* Bi2NiRuO6 (P21/c): r²SCAN+U shifted to the HSE06 gap zero-frequency electronic refractive index 2.65, ε_inf 7.04, n(589 nm) 3.25, Δn (long-wavelength limit) 0.078, birefringence Δn at 589 nm 0.319, photon energy at which the direct absorption coefficient reaches 1 μm⁻¹ 2.04 eV
* Lu(ClO4)3·3H2O (P-1): r²SCAN+rVV10 shifted to the HSE06 gap zero-frequency electronic refractive index 1.60, ε_inf 2.56, n(589 nm) 1.61, Δn (long-wavelength limit) 0.014, birefringence Δn at 589 nm 0.014, reciprocal dispersive power 75
* NiBi2PbO6 (R3): r²SCAN+U shifted to the HSE06 gap zero-frequency electronic refractive index 2.42, ε_inf 5.84, n(589 nm) 2.56, Δn (long-wavelength limit) 0.067, birefringence Δn at 589 nm 0.089, reciprocal dispersive power 12
* Tl3I2Cl (C2/c): r²SCAN shifted to the HSE06 gap with spin–orbit coupling zero-frequency electronic refractive index 2.39, ε_inf 5.71, n(589 nm) 2.64, Δn (long-wavelength limit) 0.011, birefringence Δn at 589 nm 0.019, photon energy at which the direct absorption coefficient reaches 1 μm⁻¹ 2.43 eV
* LiAuF4 (C2/c): r²SCAN shifted to the HSE06 gap zero-frequency electronic refractive index 1.65, ε_inf 2.71, n(589 nm) 1.67, Δn (long-wavelength limit) 0.159, birefringence Δn at 589 nm 0.172, reciprocal dispersive power 42
* GaBi3O6 (Cmc2_1): r²SCAN shifted to the HSE06 gap with spin–orbit coupling zero-frequency electronic refractive index 2.39, ε_inf 5.71, n(589 nm) 2.53, Δn (long-wavelength limit) 0.058, birefringence Δn at 589 nm 0.064, reciprocal dispersive power 12
* ThRaN2 (P6_3/mmc): r²SCAN shifted to the HSE06 gap zero-frequency electronic refractive index 2.73, ε_inf 7.43, n(589 nm) 3.07, Δn (long-wavelength limit) 0.027, birefringence Δn at 589 nm 0.263, photon energy at which the direct absorption coefficient reaches 1 μm⁻¹ 1.56 eV
* C16H12N3O4Re (P-1): r²SCAN+rVV10 shifted to the HSE06 gap zero-frequency electronic refractive index 1.87, ε_inf 3.48, n(589 nm) 1.93, Δn (long-wavelength limit) 0.104, birefringence Δn at 589 nm 0.108, reciprocal dispersive power 17
* Tb(HSeO3)(SeO3)·2H2O (P2_12_12_1): r²SCAN+rVV10 shifted to the HSE06 gap zero-frequency electronic refractive index 1.74, ε_inf 3.02, n(589 nm) 1.76, Δn (long-wavelength limit) 0.039, birefringence Δn at 589 nm 0.042, reciprocal dispersive power 45
* SnRbCsCl4 (I4mm): r²SCAN+rVV10 shifted to the HSE06 gap zero-frequency electronic refractive index 1.92, ε_inf 3.70, n(589 nm) 2.47, Δn (long-wavelength limit) 0.193, birefringence Δn at 589 nm 0.871, photon energy at which the direct absorption coefficient reaches 1 μm⁻¹ 2.07 eV
* BaCs2P2O7 (P2_1/c): r²SCAN shifted to the HSE06 gap zero-frequency electronic refractive index 1.62, ε_inf 2.62, n(589 nm) 1.63, Δn (long-wavelength limit) 0.025, birefringence Δn at 589 nm 0.027, reciprocal dispersive power 68
* Ag5SbS4Br2 (Amm2): r²SCAN shifted to the HSE06 gap zero-frequency electronic refractive index 2.52, ε_inf 6.36, n(589 nm) 2.92, Δn (long-wavelength limit) 0.049, birefringence Δn at 589 nm 0.037, photon energy at which the direct absorption coefficient reaches 1 μm⁻¹ 1.81 eV
* Cu2TlKCl4 (I222): r²SCAN shifted to the HSE06 gap with spin–orbit coupling zero-frequency electronic refractive index 1.92, ε_inf 3.69, n(589 nm) 1.98, Δn (long-wavelength limit) 0.015, birefringence Δn at 589 nm 0.014, reciprocal dispersive power 19
* NbCu3SeS3 (R3m): r²SCAN shifted to the HSE06 gap zero-frequency electronic refractive index 2.58, ε_inf 6.66, n(589 nm) 2.80, Δn (long-wavelength limit) 0.038, birefringence Δn at 589 nm 0.051, photon energy at which the direct absorption coefficient reaches 1 μm⁻¹ 3.06 eV
* PmLaO2Br2 (P4mm): r²SCAN+rVV10 shifted to the HSE06 gap zero-frequency electronic refractive index 2.05, ε_inf 4.21, n(589 nm) 2.09, Δn (long-wavelength limit) 0.048, birefringence Δn at 589 nm 0.049, reciprocal dispersive power 37
* AlCu2Ba2F11 (P3_2): r²SCAN shifted to the HSE06 gap zero-frequency electronic refractive index 1.49, ε_inf 2.21, n(589 nm) 1.49, Δn (long-wavelength limit) 0.009, birefringence Δn at 589 nm 0.009, reciprocal dispersive power 91